Calculated properties

When Cd0.0625Mg0.9375S/Ge0.9375Sn0.0625 on Ge0.9375Sn0.0625(110) is calculated with HSE06+SOC, the valence band offset (Cd0.0625Mg0.9375S relative to Ge0.9375Sn0.0625) is -3.168 eV, the theoretical band gap of Cd0.0625Mg0.9375S is 4.187 eV and the theoretical band gap of Ge0.9375Sn0.0625 is 0.482 eV.

When Y4Au3Li in P4/mmm (-1.2% biaxial strain in the (001) plane) is calculated with PET-OMat-S (machine-learned potential), the atomic volume is 24 Å³ per atom.

When Ni (111)/Sc2Si2O7 (110) is calculated with r2SCAN+rVV10 with HSE06 band edges, the n-SBH is 2.11 eV.

We ran DFT-r2SCAN on Cs5RbF6 in C2/m and found that its atomic volume is 26 Å³ per atom.

We ran r2SCAN+rVV10 on orthorhombic C7H14Br2O3 in Pmn2_1 and found that its E above hull is 183 meV per atom, its cohesion energy is 4.11 eV atom⁻¹ and its ρ_calc is 1.92 g/cc.

We ran DFT-PBEsol on the (100) surface plane of monoclinic VAlO3 in P2_1/m (9.8-Å-thick slab) (remark: not the ground state) and found that its largest on-site spin moment is 1.587 μ_B.

We ran r2SCAN+rVV10 on Ag (111)/Ti2N (101) and found that its ideal work of separation (W_sep) is 2.19 J/m2, its work of adhesion (capped at twice the metal surface energy) is 2.19 J/m2, its Young contact angle θY is 39 deg and its interface distance d_int is 2.26 Å.

We ran DFT-r2SCAN on hexagonal ZrCuIn in P6_3mc and found that its spectral reflectance R(λ) at 450 nm is 49 %, its spectral reflectance R(λ) at 550 nm is 49 %, its spectral reflectance R(λ) at 633 nm is 48 % and its spectral reflectance R(λ) at 650 nm is 49 %.